[r²SCAN + SOC] monoclinic Ga3AsTeSe2 in Cm (remark: The undoped crystal's own electrons and holes change the coefficient by 10 μV/K or more up to 10¹⁸ per cm³ at 600 K and up to 10¹⁹ at 900 K, and the second set's often at heavier doping and lower temperature too. Those values, of which some even have their sign reversed, hang on the gap, and on giving electrons and holes the same relaxation time. r2SCAN usually makes a gap too narrow. HSE06 gives these bands a gap of 0.85 eV): thermoelectric power of the undoped crystal along its least conducting principal axis at 300 K = -698 μV/K, thermoelectric power of the undoped crystal along its least conducting principal axis at 600 K = -385 μV/K, thermoelectric power of the undoped crystal along its least conducting principal axis at 900 K = -280 μV/K